Simulation summary

Task: estimate the HSE06 + SOC result for cubic cesium tin bromide.
Answer: intrinsic carrier concentration at 300 K 7.2e+14 cm^-3, intrinsic carrier concentration at 600 K 7e+16 cm^-3 and intrinsic carrier concentration at 900 K 5e+17 cm^-3

Task: estimate the r²SCAN result for Sr3PtO6 [R-3, rhombohedral].
Answer: r.m.s. amplitude of thermal vibration of Sr along the c-axis at T = 298 K 0.098 angstrom, rms thermal displacement of Sr atoms normal to the c axis at 298 K 0.083 angstrom, r.m.s. amplitude of thermal vibration of Pt along the c-axis at T = 298 K 0.074 angstrom, rms thermal displacement of Pt atoms normal to the c axis at 298 K 0.064 angstrom, r.m.s. amplitude of thermal vibration of O along the c-axis at T = 298 K 0.102 angstrom and rms thermal displacement of O atoms normal to the c axis at 298 K 0.092 angstrom

Q: What does HSE06 give for NaFe3V3O12 [P1]?
A: The magnitude of the largest Fe magnetic moment within atomic spheres is 4.03 μB and the magnitude of the largest O magnetic moment within atomic spheres is 0.15 μB.

Task: estimate the r²SCAN+rVV10 result for C18H16O5 [P-1].
Answer: avg. Bader charge (C) 0.27 e, avg. Bader charge (H) 0.07 e and avg. Bader charge (O) -1.17 e

Q: What does HSE06 give for ErCuW2O8 [P-1] (remark: 4f levels left out)?
A: The computed energy band gap is 2.34 eV.

Q: What does r²SCAN+rVV10 give for yttrium(III) selenide [Fddd, orthorhombic]?
A: The computed energy band gap is 1.64 eV.

Task: estimate the r²SCAN result for Sr2CdZnO2Se2 [P3m1].
Answer: distance to the convex hull 13 meV/atom, atomization energy per atom 4.04 eV atom⁻¹ and mass per unit volume 5.15 g/cm^3

Q: What does r²SCAN+rVV10 give for Ba2HgNpS6 [P21/c, monoclinic]?
A: The distance to the convex hull is 119 meV/atom, the atomization energy per atom is 4.39 eV atom⁻¹, the mass per unit volume is 5.63 g/cm^3 and the E_form (SOC) is -1.553 eV atom⁻¹.

Q: What does HSE06 give for a (010) slab of Mg2La3In4 [C2/m, monoclinic] (9.9 Å thick)?
A: The computed energy band gap is 0.00 eV.

Task: estimate the MS2 result for TaPd2 [Immm] (+3.6% biaxial strain in the (001) plane, other dimensions held) (remark: doubtful: the average over energy may be far from the value at the Fermi level itself, and can even change the other way).
Answer: mean density of states in a window of roughly ±0.2 eV centred on EF 0.645 states/eV per atom

Q: What does r²SCAN give for Sr2La3Si7 [P-62m, hexagonal]?
A: The dNN(Si–Si) is 2.44 angstrom, the NN La–Si separation is 3.08 angstrom and the NN Sr–Si separation is 3.40 angstrom.

Q: What does PBEsol+DMFT give for B2 VRu?
A: The largest lasting magnetic moment of any d shell in the paramagnetic regime is 0.453 μB and the largest instantaneous d-shell magnetic moment is 1.889 μB.

Q: What does BEEF-vdW give for Rb4KH5 [R-3m, rhombohedral] (-1% biaxial strain parallel to (0001))?
A: The volume is 27.3 Å³ per atom.

Q: What does r²SCAN give for La3Zn4In2 [C2/m, monoclinic]?
A: The volume is 25.0 Å³ per atom.

Task: estimate the HSE06 result for Hf on In's site next to a vacancy of In in bixbyite In2O3 [Ia-3] (remark: the host may rearrange around Hf_In–v_In(+1)).
Answer: association energy (Fermi level in the middle of the gap, positive means attraction) 0.53 eV

Q: What does r²SCAN give for CdSnGePAs [P1, triclinic]?
A: The lattice parameter a is 3.903 angstrom, the cell parameter along the b axis is 5.086 angstrom, the c-axis lattice parameter is 6.590 angstrom, the mass per unit volume is 5.635 g/cm^3 and the average nearest-neighbor distance is 2.507 angstrom.

Task: estimate the r²SCAN result for DyMn12 [I-4m2].
Answer: plasma frequency ωp 1.22 eV, vF,rms 1.72 ×10⁵ m/s, bulk resistivity × electron mean free path 60.8 ×10⁻¹⁶ Ω m², lowest Drude plasma frequency 0.81 eV, highest plasma frequency ωp in any direction 1.79 eV and figure of merit ρλ along the optimal transport axis 28.9 ×10⁻¹⁶ Ω m²

Q: What does HSE06 give for Fe5Pd5Pt2 [C2/m, monoclinic]?
A: The computed energy band gap is 0.00 eV.

Q: What does r²SCAN give for BaAg3Zn2 [Cmcm, orthorhombic]?
A: The Zn NQCC (absolute value) is 3.83 MHz and the highest ν_NQR(Zn) is 1.05 MHz.

Q: What does r²SCAN give for Sc2RuPt [P4/mmm, tetragonal]?
A: The Ru NQCC (absolute value) is 43.5 MHz and the highest ν_NQR(Ru) is 13.0 MHz.

Q: What does PET-OMAD-S (machine-learned potential) give for InAl2GaAs2Sb2 [Pm, monoclinic]?
A: The Hill-averaged shear modulus GH is 26.98 GPa, the E_Hill is 69.44 GPa, the highest zone-center phonon frequency of the computed cell is 343.7 cm⁻¹, the energy of mixing ΔE_mix (reference states: InGa3As2Sb2 and InAl3As2Sb2, both in space group Pm) is 3.700 meV/atom, the Poisson's ratio (Voigt–Reuss–Hill average) is 0.287 and the estimated Vickers hardness (empirical correlation) is 4.074 GPa.

Task: estimate the r²SCAN result for calcite lutetium borate (for T = 300 K).
Answer: frequency at 50% cumulative lattice thermal conductivity for 100 nm grains 80 cm⁻¹ and frequency at 90% cumulative lattice thermal conductivity for 100 nm grains 185 cm⁻¹

Q: What does HSE06 give for CdAc2O4 [I4/mmm]?
A: The computed energy band gap is 2.03 eV.

Task: estimate the r²SCAN result for HfSnO3 [R-3c, rhombohedral] (non-spin-polarized).
Answer: computed Eg (direct) 2.38 eV

Task: estimate the r²SCAN+rVV10 result for K2AgAs [Cmcm, orthorhombic].
Answer: As 4p electron count per atom (filled states) 4.6 and occupied As 4p band centre relative to the VBM -1.02 eV

Task: estimate the r²SCAN + SOC result for n-type carriers in CdZnSe2 [P3m1, trigonal].
Answer: max. power factor/τ (T = 300 K) 1.3 ×10¹⁰ W/(m K² s), max. power factor/τ (T = 600 K) 3.7 ×10¹⁰ W/(m K² s) and max. power factor/τ (T = 900 K) 6.6 ×10¹⁰ W/(m K² s)

Q: What does r²SCAN give for MgAlGaSe4 [P222, orthorhombic] (superlattice with 3/3 periodicity)?
A: The formation energy is -1.04 eV atom⁻¹.

Task: estimate the r²SCAN + SOC result for Mn2Pd3Au2 [C2/m].
Answer: Au orbital moment for magnetization along the b axis 0.006 μB

Q: What does r²SCAN + SOC give for n-type carriers in Ba4BiInO8 [Cmmm, orthorhombic]?
A: The thermopower at 600 K for a doping level of 1e+18 cm⁻³ is -517 uV/K, the thermopower at 600 K for a doping level of 1e+19 cm⁻³ is -322 uV/K, the thermopower at 600 K for a doping level of 1e+20 cm⁻³ is -145 uV/K and the thermopower at 600 K for a doping level of 1e+21 cm⁻³ is -54 uV/K.

Q: What does DD-RSH-CAM give for a Li dopant on a Cd site (LiCd) in CdInSbTe [R3m, rhombohedral]?
A: The (0/-) level relative to the valence band maximum is 0.03 eV and the (0/-) level's depth below the conduction band minimum is 0.95 eV.

Q: What does HSE06 + SOC give for n-type carriers in MgIn2SnO6 [R3, rhombohedral]?
A: The thermopower at 900 K for a doping level of 1e+18 cm⁻³ is -463 uV/K, the thermopower at 900 K for a doping level of 1e+19 cm⁻³ is -269 uV/K and the thermopower at 900 K for a doping level of 1e+20 cm⁻³ is -104 uV/K.

Q: What does r²SCAN give for Sc6Si [P-1, triclinic] (non-spin-polarized)?
A: The formation energy is -0.23 eV atom⁻¹.